Simulation summary

GaAg3La [Cmcm]; r2SCAN meta-GGA; colour CIELAB (L*): 83; colour CIELAB (a*): -3; colour CIELAB (b*): 15; colour CIELAB (C*): 15
hexagonal La2O2S [P-3m1], (11-20) surface, 4.0 Å film; HSE06@PBE; calculated smallest direct gap: 4.108 eV
PtNa2H6 [Fm-3m], Na_i; r2SCAN with HSE06 band edges; transition level above valence band (+1/0): 4.47 eV; transition level below conduction band (+1/0): 0.13 eV
Ga2MnCu3Se6 [Fdd2]; r2SCAN meta-GGA; states at the Fermi level per eV per atom of its element (Cu 3d): 0.36; states at the Fermi level per eV per atom of its element (Mn 3d): 0.18; states at the Fermi level per eV per atom of its element (Ga 4s): 0.006; states at the Fermi level per eV per atom of its element (Ga 4p): 0.023; states at the Fermi level per eV per atom of its element (Se 4p): 0.26